DFT results

1. monoclinic InGaZnO4 (P2/m, monoclinic), Mg-W pair (Mg_Zn–W_In), alloy in an ordered configuration: PBE0 (remark: Mg_Zn–W_In(+3) may not be converged; W_In(+3) may not be converged) E_bind for (Mg_Zn-W_In)^+3 formed from Mg_Zn^0 + W_In^+3 (energy released on pairing) 0.04 eV
2. tetragonal GeO2, N-H pair (N_O–H_i): PBE0 (remark: N_O–H_i(+4) may not be converged) E_bind for (N_O-H_i)^+4 formed from N_O^+3 + H_i^+1 (energy released on pairing) -0.63 eV
3. 4H-SiC, Ge-Si pair (Ge_Si–Si_C): hybrid DFT (HSE06) (remark: Ge_Si–Si_C(0) can rearrange into a lower defect) E_bind for (Ge_Si-Si_C)^0 formed from Ge_Si^0 + Si_C^0 (energy released on pairing) 0.10 eV
4. monoclinic ZrO2 (P21/c, monoclinic), C-Cl pair (C_O–Cl_O): PBE0 (remark: the host may rearrange around C_O–Cl_O(+7); C_O–Cl_O(+7) may not be converged; C_O(+6) may not be converged; a level of C_O–Cl_O may be missing) E_bind for (C_O-Cl_O)^+7 formed from C_O^+6 + Cl_O^+1 (energy released on pairing) -0.20 eV
5. sapphire (Al2O3), Cl-Zr pair (Cl_O–Zr_Al): PBE0 E_bind for (Cl_O-Zr_Al)^+2 formed from Cl_O^+1 + Zr_Al^+1 (energy released on pairing) -0.38 eV, E_bind for (Cl_O-Zr_Al)^+1 formed from Cl_O^+1 + Zr_Al^0 (energy released on pairing) 0.31 eV, E_bind for (Cl_O-Zr_Al)^0 formed from Cl_O^+1 + Zr_Al^-1 (energy released on pairing) 1.06 eV
6. monoclinic Ga2O3, Al-Ga pair (Al_Ga–Ga_i): hybrid DFT (HSE06) E_bind for Fermi level at the host's own trapped hole's level (energy released on pairing) 0.11 eV, E_bind for EF at midgap (energy released on pairing) 0.11 eV, E_bind for EF at the CBM (energy released on pairing) -0.02 eV, E_bind for neutral pair from neutral constituents (energy released on pairing) -0.02 eV
7. InP, Cd-Si pair (Cd_In–Si_In): hybrid DFT (HSE06) E_bind for (Cd_In-Si_In)^0 formed from Cd_In^-1 + Si_In^+1 (energy released on pairing) 0.33 eV
8. MgO (Fm-3m), Al on Mg's site next to N on O's site: DFT (r2SCAN) (remark: Al_Mg–N_O(+4) may not be converged) E_bind for (Al_Mg-N_O)^+4 formed from Al_Mg^+1 + N_O^+3 (energy released on pairing) -0.63 eV
9. AlN, Li-O pair (Li_Al–O_N): PBE0 E_bind for (Li_Al-O_N)^+1 formed from Li_Al^0 + O_N^+1 (energy released on pairing) 0.97 eV, E_bind for (Li_Al-O_N)^0 formed from Li_Al^-1 + O_N^+1 (energy released on pairing) 1.54 eV, E_bind for (Li_Al-O_N)^-1 formed from Li_Al^-2 + O_N^+1 (energy released on pairing) 2.11 eV
10. zinc-blende GaP (F-43m), Cd on Ga's site next to a vacancy of P: hybrid DFT (HSE06) (remark: v_P(-3) can rearrange into a lower defect; v_P can rearrange into a lower defect; a lower state of v_P(-3) may be missing) E_bind for EF at the CBM (energy released on pairing) 0.10 eV
11. β-Si3N4 (P63/m), Hf on Si's site next to Si on N's site: DFT (r2SCAN) E_bind for (Hf_Si-Si_N)^+1 formed from Hf_Si^0 + Si_N^+1 (energy released on pairing) -0.03 eV, E_bind for (Hf_Si-Si_N)^0 formed from Hf_Si^0 + Si_N^0 (energy released on pairing) 0.50 eV, E_bind for (Hf_Si-Si_N)^-1 formed from Hf_Si^0 + Si_N^-1 (energy released on pairing) -0.13 eV, E_bind for (Hf_Si-Si_N)^-2 formed from Hf_Si^-1 + Si_N^-1 (energy released on pairing) -0.02 eV
12. HfZrO4 (Pc), Al on Zr's site next to Ta on Hf's site, an ordered alloy: hybrid DFT (HSE06) (remark: some electrons of Al_Zr–Ta_Hf(-5) may be the host's own; Al_Zr–Ta_Hf(-5) may not be converged; some electrons of Ta_Hf(-4) may be the host's own) E_bind for (Al_Zr-Ta_Hf)^-5 formed from Al_Zr^-1 + Ta_Hf^-4 (energy released on pairing) -0.23 eV
13. wurtzite ZnO (P63mc), Cl on O's site next to Mg on Zn's site: hybrid DFT (HSE06) E_bind for (Cl_O-Mg_Zn)^+1 formed from Cl_O^+1 + Mg_Zn^0 (energy released on pairing) -0.12 eV
14. h-BN, Mg-H pair (Mg_B–H_i): PBE0 E_bind for (Mg_B-H_i)^+1 formed from Mg_B^0 + H_i^+1 (energy released on pairing) 2.34 eV, E_bind for (Mg_B-H_i)^0 formed from Mg_B^-1 + H_i^+1 (energy released on pairing) 3.48 eV, E_bind for (Mg_B-H_i)^-2 formed from Mg_B^-1 + H_i^-1 (energy released on pairing) -0.32 eV
15. rhombohedral LaAlO3 (R-3c), N on O's site next to a vacancy of La: PBE0 E_bind for (N_O-V_La)^+3 formed from N_O^+3 + V_La^0 (energy released on pairing) 4.14 eV, E_bind for (N_O-V_La)^+2 formed from N_O^+3 + V_La^-1 (energy released on pairing) 4.40 eV, E_bind for (N_O-V_La)^+1 formed from N_O^+3 + V_La^-2 (energy released on pairing) 3.64 eV, E_bind for (N_O-V_La)^-3 formed from N_O^0 + V_La^-3 (energy released on pairing) 0.27 eV, E_bind for (N_O-V_La)^-4 formed from N_O^-1 + V_La^-3 (energy released on pairing) -0.51 eV
16. GaN, vacancy-H pair (V_Ga–H_i): hybrid DFT (HSE06) E_bind for EF at the VBM (energy released on pairing) 1.90 eV, E_bind for EF at midgap (energy released on pairing) 3.67 eV, E_bind for EF at the CBM (energy released on pairing) 3.65 eV, E_bind for neutral pair from neutral constituents (energy released on pairing) 5.15 eV
17. Si, Te-Zn pair (Te_Si–Zn_Si): hybrid DFT (HSE06) E_bind for (Te_Si-Zn_Si)^+1 formed from Te_Si^+2 + Zn_Si^-1 (energy released on pairing) 1.77 eV, E_bind for (Te_Si-Zn_Si)^0 formed from Te_Si^+2 + Zn_Si^-2 (energy released on pairing) 2.36 eV
18. monoclinic HfO2 (P21/c), C on O's site next to interstitial Li: PBE0 E_bind for (C_O-Li_i)^+1 formed from C_O^0 + Li_i^+1 (energy released on pairing) 0.48 eV, E_bind for (C_O-Li_i)^0 formed from C_O^-1 + Li_i^+1 (energy released on pairing) 0.70 eV, E_bind for (C_O-Li_i)^-1 formed from C_O^-2 + Li_i^+1 (energy released on pairing) 0.84 eV